Computed values

formula	symmetry	case	functional	remark	result	experiment
rhombohedral Al1 Ga4 P5(11-20) surface	R3m, no. 160	7.7 Å film	HSEsol	-	conduction band minimum below the vacuum level 4.02 eV	-
trigonal Pt2 Se3 Tl1	P-3m1, no. 164	Cl_Se, in the growth that favours it most	r²SCAN with HSE06 band edges	-	formation energy in the +1 charge state with the Fermi level at the valence band maximum 0.84 eV; formation energy in the 0 charge state with the Fermi level at the valence band maximum 1.35 eV; formation energy in the -1 charge state with the Fermi level at the valence band maximum 2.21 eV	-
orthorhombic Cu1 Pt1	Cmcm, no. 63	-	LDA	-	mean density of states in a window of roughly ±0.2 eV centred on EF 0.846 states/eV per atom; mean magnitude of the group velocity on the Fermi surface 3.346 10⁵ m/s	-
amorphous Si0.92La0.08OxNy (N/(N+O) = 0.65)	-	-	r²SCAN+rVV10	a learned potential made the glass; this method failed its lab check; its conductivities tend to be low	harmonic (Allen-Feldman) thermal conductivity at 600 K 1.39 W/m-K	-
tetragonal Ga1 N1 Sc2 Y1	P4/mmm, no. 123	neutral O_i, 30-atom cell, from the pure elements	SevenNet-0 (machine-learned potential)	-	formation energy -4.71 eV	-
rhombohedral Ag2 Al7 Zr3	R-3m, no. 166	-	r2SCAN	-	Zr-4d N(EF) per eV per Zr atom 0.82; Ag-4d N(EF) per eV per Ag atom 0.056; Al-3p N(EF) per eV per Al atom 0.095	-
rhombohedral vanadium aluminium carbide	R3m, no. 160	-	r2SCAN	-	V-3d N(EF) per eV per V atom 1.08; Al-3p N(EF) per eV per Al atom 0.094; C-2p N(EF) per eV per C atom 0.043	-
orthorhombic Mg1 Pd5 Pt1 Sc1	I2_12_12_1, no. 24	-	MS1	-	mean density of states in a window of roughly ±0.4 eV centred on EF 0.815 states/eV per atom	-
Li2BaPaF8	I-4	-	r2SCAN	-	heat of formation -3.84 eV per atom	-
orthorhombic Au2 Ca3 Ge4 Pd2	Immm, no. 71	-	r2SCAN	-	atomic volume 21.0 Å3/atom	-
rhombohedral Cd1 Pb3 Se2 Te2	R-3m, no. 166	-	r2SCAN	-	atomic volume 30.2 Å3/atom	-
MgH2(100) on a Si(100) substrate, fit 3	-	-	r²SCAN+rVV10	-	shortest nearest-neighbor distance across the interface 1.50 angstrom; interface dipole Δ -0.497 eV	-
tetragonal Au2 Ti1	I4/mmm, no. 139	+1.5% biaxial strain in the (110) plane	r2SCAN	-	magnetic moment 0.20 μB per atom	-
monoclinic Ge1 Ir2 Nb2 Sn1	Pm, no. 6	-	r²SCAN shifted to the HSE06 gap	-	calculated absorption onset energy minus bandgap 0.59 eV; direct absorption edge (α = 10 μm⁻¹) 2.17 eV; α at 589 nm (direct transitions only) 7.9 per μm; ideal PCE at 0.5 μm absorber thickness (direct transitions only) 17.3 %	-
triclinic C6H7BrO4	P-1, no. 2	-	r²SCAN+rVV10	-	elastic stiffness C44 8.3 GPa; elastic stiffness C55 8.6 GPa; elastic stiffness C66 7.7 GPa; elastic stiffness C14 -1.8 GPa; elastic stiffness C15 -1.7 GPa; elastic stiffness C16 -1.1 GPa	-
8H-zinc(II) sulfide	-	-2.4% biaxial strain in the (10-10) plane	HISS	-	calculated min. direct gap 4.000 eV; strain energy 10.61 meV/atom; mean biaxial stress (tension positive) -3.662 GPa	unstrained ZnS (8H, P63mc): band gap 3.83 eV